First-principles data

Q: What does DFT (LDA) give for hexagonal AlB$_5$N$_6$ (space group #187)?
A: The unit-cell volume (12 atoms) is 114.4 Å³.